compound  symmetry  functional  result
Hf2PtSe4S2  Cm  LDA  volume of the unit cell 388.8 Å³; number of formula units Z 2; volume per atom 21.60 Å³
Ti4GaC2S  P-6m2  r2SCAN  conventional cell volume 104.5 Å³; number of atoms in the cell 8
CdHgSe2  R3m  r2SCAN  unit-cell volume (hexagonal axes) 700.8 Å³; number of formula units Z 6; volume per atom 29.20 Å³
CoCu4Al5  C2/m  SevenNet-0 (machine-learned potential)  unit cell volume (Z = 2) 273.1 Å³